Simulation summary

MgNi₄O₈ [R3̄m, #166] by r2SCAN+U => antiferromagnetic ordering temperature 9.4 K, mean-field ordering temperature 14 K, θ_CW -19 K, magnon bandwidth 4.3 meV, highest magnon speed 3.1 km s⁻¹, minimum spin-wave velocity 1.1 km s⁻¹
(VO)₂P₂O₇ [Pbcn, #60] by r2SCAN+U => antiferromagnetic ordering temperature 7.8 K, mean-field ordering temperature 24 K, θ_CW -15 K, magnon bandwidth 12 meV, highest magnon speed 5.4 km s⁻¹, minimum spin-wave velocity 0.74 km s⁻¹
BaCo2Ge2 [I4/mmm] by r²SCAN (remark: The state that began with all its spins parallel has lost its moments, and lies 26 meV per spin above this order in r2SCAN, which is far less than parallel spins do in the model. So its spins don't follow the model, and none of these values can be relied on) => antiferromagnetic ordering temperature 236 K, mean-field ordering temperature 358 K, θ_CW -441 K, highest magnon speed 120 km s⁻¹
Ag2PdIrF8 [P-1] by r²SCAN => antiferromagnetic ordering temperature 3.6 K, mean-field ordering temperature 6.0 K, θ_CW -0.43 K, magnon bandwidth 4.5 meV, highest magnon speed 1.8 km s⁻¹, minimum spin-wave velocity 0.40 km s⁻¹